1. full-Heusler NbNi2Sn: GAM unit cell volume (Z = 4) 236.9 Å³, volume per atom 14.81 Å³
2. La4Ni8AgAuSb6 in I-42m: r2SCAN unit cell volume (Z = 2) 789.1 Å³
3. Cu2Cd3O5 (copper cadmium oxide) in Immm: r²SCAN+U unit cell volume (Z = 2) 236.4 Å³, volume per atom 11.82 Å³
4. intermetallic RuNiGaAl in P4mm: PBEsol unit cell volume 50.42 Å³, number of atoms in the cell 4
5. intermetallic NiPtAl2 in Fm-3m: rSCAN unit cell volume 210.6 Å³, number of formula units Z 4, volume per atom 13.16 Å³
6. Au2HgSiTe4 in I-42m: PET-OMAD-S (machine-learned potential) unit cell volume (16 atoms) 487.3 Å³
7. Sr2ZnCd3Pb2Si2 in C2: PET-OMat-S (machine-learned potential) unit cell volume (20 atoms) 526.1 Å³
8. hafnium pentatelluride (HfTe5) in Cmcm: vdW-DF-cx unit cell volume 779.5 Å³, number of formula units Z 4, volume per atom 32.48 Å³
9. Zr2S3Cl in P3m1: rev-vdW-DF2 unit cell volume 133.2 Å³, number of formula units Z 1
10. intermetallic MnCoNi in P3m1: PBEsol (remark: doubtful) unit cell volume 30.45 Å³, number of atoms in the cell 3, volume per atom 10.15 Å³
11. wurtzite zinc oxide in P6_3mc: r2SCAN unit cell volume 47.24 Å³, number of atoms in the cell 4
12. SnGeBi2Te5 in R3m: vdW-DF3-opt1 unit cell volume (hexagonal axes) 874.9 Å³, number of formula units Z 3